Computed values

Formula	Space group	Theory	Result
low-temperature LaIr2Si2	-	r2SCAN	average linear coefficient of thermal expansion (CTE) at 100 K 4.9 ppm/°C; average linear coefficient of thermal expansion (CTE) at 200 K 6.9 ppm/°C; average linear coefficient of thermal expansion (CTE) at 300 K 7.5 ppm/°C; average linear coefficient of thermal expansion (CTE) at 400 K 7.8 ppm/°C; average linear coefficient of thermal expansion (CTE) at 500 K 7.9 ppm/°C; average linear coefficient of thermal expansion (CTE) at 700 K 7.9 ppm/°C
CaLaGaO4	Pnma, orthorhombic	r2SCAN	average linear coefficient of thermal expansion (CTE) at 1300 K 8.2 ppm/°C
strontium zinc oxide (SrZnO2)	Pnma, orthorhombic	r2SCAN	average linear coefficient of thermal expansion (CTE) at 100 K 5.9 ppm/°C; average linear coefficient of thermal expansion (CTE) at 200 K 9.8 ppm/°C; average linear coefficient of thermal expansion (CTE) at 300 K 11.3 ppm/°C; average linear coefficient of thermal expansion (CTE) at 400 K 12.1 ppm/°C; average linear coefficient of thermal expansion (CTE) at 500 K 12.4 ppm/°C; average linear coefficient of thermal expansion (CTE) at 700 K 12.8 ppm/°C
PtSbS	P213	r2SCAN	average linear coefficient of thermal expansion (CTE) at 100 K 5.6 ppm/°C; average linear coefficient of thermal expansion (CTE) at 200 K 8.1 ppm/°C; average linear coefficient of thermal expansion (CTE) at 300 K 8.8 ppm/°C; average linear coefficient of thermal expansion (CTE) at 400 K 9.1 ppm/°C; average linear coefficient of thermal expansion (CTE) at 500 K 9.2 ppm/°C; average linear coefficient of thermal expansion (CTE) at 700 K 9.4 ppm/°C
kotoite-type manganese orthoborate	-	r2SCAN+U	average linear coefficient of thermal expansion (CTE) at 1000 K 10.7 ppm/°C; average linear coefficient of thermal expansion (CTE) at 1300 K 10.9 ppm/°C